intermetallic Ir2SnPb in P-6m2
functional: r2SCAN meta-GGA
electronic DOS in a window of about ±0.4 eV centered on the Fermi energy: 0.442 states/eV per atom

In2TeSe in R-3m, phosphorus atom occupying a selenium lattice site, 25% P
functional: r2SCAN meta-GGA
remark: doubtful: the k-mesh, or the interpolation on it, may be too coarse
electronic DOS in a window of about ±0.4 eV centered on the Fermi energy: 0.355 states/eV per atom

tin platinum telluride SnPtTe4 in Imma
functional: SG4
remark: doubtful
electronic DOS in a window of about ±0.4 eV centered on the Fermi energy: 0.471 states/eV per atom

intermetallic Pd8InGa2 in Immm, nickel atom occupying a palladium lattice site (next to 2 Ga, 2 In and 7 Pd), 1 in 24
functional: r2SCAN+rVV10
electronic DOS in a window of about ±0.4 eV centered on the Fermi energy: 0.438 states/eV per atom

intermetallic V3Mo2 in Fmmm
functional: HSEsol
electronic DOS in a window of about ±0.4 eV centered on the Fermi energy: 0.815 states/eV per atom

Y5Pd4Ga in P4/mmm, neutral Ga vacancy, 40-atom cell
functional: r2SCAN meta-GGA
electronic DOS in a window of about ±0.4 eV centered on the Fermi energy: 0.591 states/eV per atom

intermetallic Ti6Pt7Al16 in Fm-3m, gallium atom occupying an aluminum lattice site (13-fold site), 1 in 16
functional: HSE06 hybrid DFT
electronic DOS in a window of about ±0.4 eV centered on the Fermi energy: 0.227 states/eV per atom

Ti4Si3GeS4 in I-42m
functional: OFR2
electronic DOS in a window of about ±0.4 eV centered on the Fermi energy: 0.255 states/eV per atom

tantalum niobium carbide Ta4Nb3C7 in R-3m, titanium atom occupying a tantalum lattice site (site 1 of 2), 25% Ti
functional: SOGGA
electronic DOS in a window of about ±0.4 eV centered on the Fermi energy: 0.334 states/eV per atom

Sc3IrRhPb in P4mm
functional: BEEF-vdW
electronic DOS in a window of about ±0.4 eV centered on the Fermi energy: 0.592 states/eV per atom

Sn3Si4C3 in Cm
functional: DFT-LDA
electronic DOS in a window of about ±0.4 eV centered on the Fermi energy: 0.190 states/eV per atom

CdSnSeTe in R3m, neutral tellurium vacancy, 28-atom cell
functional: optB88-vdW
electronic DOS in a window of about ±0.4 eV centered on the Fermi energy: 0.244 states/eV per atom